According to r²SCAN, Mo3Pt5 [P4/mmm] has a volume of the conventional unit cell (Z = 1) of 121.6 Å³ and a volume per atom of 15.20 Å³.
According to SOGGA, MgHg2Te3 [I-4m2, no. 119] has a volume of the conventional unit cell of 405.3 Å³ and a number of formula units Z of 2.
At the r²SCAN level, MnZn [Pmma, no. 51] shows a volume of the conventional unit cell (Z = 2) of 56.36 Å³.
According to SG4, TaNb2W3 [P4/mmm, no. 123] has a volume of the conventional unit cell of 99.24 Å³, a number of atoms in the cell of 6 and a volume per atom of 16.54 Å³.
At the PBE+D3(BJ) level, GaAlAs2 [P3m1] shows a volume of the conventional unit cell of 91.98 Å³, a number of formula units Z of 1 and a volume per atom of 22.99 Å³.
According to PET-OMAD-S (machine-learned potential), HfPd4In3 [R-3m, no. 166] has a volume of the conventional unit cell (hexagonal axes, Z = 3) of 413.2 Å³ and a volume per atom of 17.22 Å³.
At the SevenNet-l3i5 (machine-learned potential) level, Ruddlesden-Popper Ba2SnO4 [I4/mmm] shows a volume of the conventional unit cell of 239.9 Å³ and a number of formula units Z of 2.
At the LDA level, In4GaPSb4 [R3m] shows a volume of the conventional unit cell (hexagonal axes) of 921.5 Å³, a number of formula units Z of 3 and a volume per atom of 30.72 Å³.
At the r2SCAN+rVV10 level, MnIrO4 [I41md] shows a volume of the conventional unit cell (Z = 4) of 236.9 Å³.
At the r²SCAN level, AgCuIn2 [Pmm2, no. 25] shows a volume of the conventional unit cell of 77.29 Å³, a number of formula units Z of 1 and a volume per atom of 19.32 Å³.
According to LDA, antiperovskite Sr3SnO [Pm-3m] has a volume of the conventional unit cell (Z = 1) of 126.8 Å³ and a volume per atom of 25.37 Å³.
At the r2SCAN+rVV10 level, ordered Mg0.5Hg0.5SnAs2 [I-4, no. 82] shows a volume of the conventional unit cell of 442.9 Å³ and a number of atoms in the cell of 16.
At the GGA-PBE level, TaSiC2 [P6_3mc, no. 186] shows a volume of the conventional unit cell of 98.84 Å³ and a number of atoms in the cell of 8.
According to GGA-PBEsol, Ca3Zn5Ru2O12 [R32] has a volume of the conventional unit cell (hexagonal axes) of 766.5 Å³, a number of atoms in the cell of 66 and a volume per atom of 11.61 Å³.
At the GGA-PBE level, InAlN2 [Pmc21] shows a volume of the conventional unit cell (8 atoms) of 104.8 Å³ and a volume per atom of 13.10 Å³.
According to r²SCAN, KBe2H5 [C2, no. 5] has a volume of the conventional unit cell (Z = 2) of 175.5 Å³.